* Ni5Pt4 in I4/mmm: r2SCAN volumetric mass density 15.41 g/cc, energy above the lowest-energy combination of other phases 24 meV atom⁻¹, atomisation energy per atom 5.21 eV per atom, density of states at the Fermi level 1.22 per eV per atom
* Ba2RhIr3Sn4 in P-4m2: r2SCAN Fermi-level DOS including spin-orbit effects 0.62 per eV per atom
* KVCl2F in P4/mmm: r²SCAN+U antiferromagnetic transition temperature 110 K, magnetic transition temperature (MFA) 152 K, Curie–Weiss temperature -155 K, magnon bandwidth 26 meV, largest spin-wave velocity 11 km s⁻¹
* SrMgAgAl2 in Imm2: r2SCAN CIE 1976 lightness 82, a* value -2, b* value 3, CIE 1976 a,b chroma 4
* YTaC2 in R-3m: r2SCAN bulk modulus 221 GPa
* Sc3CoRh2Pt6 in C2/m, -3.6% biaxial strain in the (001) plane: HSE06 theoretical bandgap 0.00 eV
* La2RhGe2 in C2/m: r2SCAN mean Bader effective charge Q_B of La 1.47 e, mean Bader effective charge Q_B of Rh -1.08 e, mean Bader effective charge Q_B of Ge -0.93 e
* Sn3Pt2S10 in P-3m1: r²SCAN0 theoretical widest gap in the density of states around E_F 1.955 eV, theoretical energy of the lowest unoccupied state relative to the highest occupied state 1.955 eV
* Cs4Au2SbAs in Amm2: PET-OMat-S (machine-learned potential) ΔE_f -0.52 eV per atom
* BaB2Se4 in Cccm, B on the Se site, at fractional coordinates (0.25, 0.89, 0), position 8l: r²SCAN+rVV10 with HSE06 band edges (remark: further charges may be stable) ZPL (h⁺ capture at q = 0) 1.66 eV, lattice reorganization energy λ (h⁺ capture, initial q = 0) 0.66 eV, average vibrational quantum for hole capture by a center of charge 0 36 meV, ΔE_b (classical, nonradiative hole capture, q = 0) 0.37 eV, PL band maximum ħω_max for radiative capture of a VBM hole in charge state 0 0.99 eV, full width at half maximum of the emission band at 300 K for hole capture at charge 0 0.47 eV
* Zr2NiGa3 in Cm, (20-1) surface: r2SCAN (remark: on the first side of (20−1), N next to Zr, H to Ni and Zr) ΔE‡_diss(NH3*, r²SCAN) 0.87 eV, NH3 dissociated-state energy with the fragments next to each other (r2SCAN meta-GGA) -1.49 eV, r2SCAN saddle-point energy for NH3 dissociation -0.366 eV
* SrZnCoF6 in P-31c: r²SCAN+U net magnetization 0.33 μB per atom
* BiInO4 (110) in P2/c, terminated by 2 O, with BiIn beneath, from the bulk band edges: r2SCAN VBM depth below vacuum 7.56 eV
* NbO(AsO4) in P4/n, Cl incorporated on the O sublattice, Wyckoff site 2c, atomic coordinates 0.25, 0.25, 0.73: r²SCAN with HSE06 band edges (remark: further charges may be stable) ZPL (h⁺ capture at q = 0) 4.01 eV, lattice reorganization energy λ (h⁺ capture, initial q = 0) 0.57 eV, average vibrational quantum for hole capture by a center of charge 0 101 meV, lower limit of the Huang-Rhys parameter for hole capture at q = 0 5.6, ΔE_b (classical, nonradiative hole capture, q = 0) 5.26 eV, PL band maximum ħω_max for radiative capture of a VBM hole in charge state 0 3.45 eV
* Ba3Ge5 in Cmcm: r2SCAN mean interband ε″ (800–2500 nm) 15
* BeSc6Br10 in P-1: r²SCAN+rVV10 shifted to the HSE06 gap real part of the refractive index at 589 nm with the electric field 48° off the b axis 1.64, refractive index n for 589 nm light polarised at 40° to the c axis 1.61, refractive index for 589 nm light polarised at an angle of 31° to the a-axis 1.88
* CsKYb2P2 in P4mm, evaluated at temperature T = 300 K: r²SCAN+rVV10 lattice thermal conductivity κ_L 0.94 W/(m K), isotopically pure κ_ph 0.94 W/(m K), κ_L at 100 nm grain size 0.75 W/(m K), lattice heat diffusivity 0.75 mm²/s, C_V per unit volume 1.25 MJ/(m³ K), anharmonic linewidth/frequency (heat-capacity-weighted, %) 3.2
* tetragonal WSi2: BLYP ΔE_f 0.02 eV per atom [lab value: formation enthalpy = -22.4 kcal/mol, or -0.324 eV/atom (tetragonal)]
* interface of In0.8125Ga0.1875P with In0.5Ga0.5As, (110) orientation, at the in-plane lattice constant of InP: HSE06 + spin-orbit coupling barrier height for electrons going from In0.8125Ga0.1875P to In0.5Ga0.5As -0.264 eV, barrier height for holes going from In0.8125Ga0.1875P to In0.5Ga0.5As -0.402 eV, theoretical band gap E_g of In0.8125Ga0.1875P 1.310 eV, theoretical band gap E_g of In0.5Ga0.5As 0.644 eV
* Ba3Cu2 in P-3m1: r2SCAN wavelength at the reflectance minimum 530 nm, R at the reflectance dip 21 %
* Lu2CdS4 (100) in Fd-3m: r2SCAN specific surface energy 0.72 J/m^2
* Cd4TeSe2S in I-42m: r2SCAN ordinary refractive index 2.560, refractive index for light polarized along the c axis 2.572
* GeIr2Se5 in P2/m: r²SCAN + spin-orbit coupling (remark: The undoped crystal's own electrons and holes change the coefficient by 10 μV/K or more up to 10¹⁸ per cm³ at 600 K and up to 10¹⁹ at 900 K, and the second set's often at heavier doping and lower temperature too. Those values, of which some even have their sign reversed, hang on the gap, and on giving electrons and holes the same relaxation time. r2SCAN usually makes a gap too narrow. HSE06 gives these bands a gap of 1.30 eV) σ/τ (undoped, best-conducting axis, 600 K) 0.0082 ×10¹⁸ per Ω m s, σ/τ (undoped, best-conducting axis, 900 K) 0.17 ×10¹⁸ per Ω m s, undoped electrical conductivity over relaxation time along the second principal axis at 600 K 0.0033 ×10¹⁸ per Ω m s, undoped electrical conductivity over relaxation time along the second principal axis at 900 K 0.074 ×10¹⁸ per Ω m s, undoped conductivity-to-relaxation-time ratio in the third most conductive principal direction at 600 K 0.00082 ×10¹⁸ per Ω m s, undoped conductivity-to-relaxation-time ratio in the third most conductive principal direction at 900 K 0.014 ×10¹⁸ per Ω m s
* β-Ta2H: r2SCAN (remark: metallic, and in good metals electrons carry most of the heat) electronic thermal conductivity from the Wiedemann–Franz law at 300 K 61 W/(m K), bulk-to-shear modulus ratio 2.94, speed of sound (longitudinal) 4.47 km s⁻¹, transverse speed of sound 2.16 km s⁻¹, average elastic wave velocity v_m 2.43 km s⁻¹, θ_D 308 K, amorphous limit of the lattice thermal conductivity 0.89 W/(m K)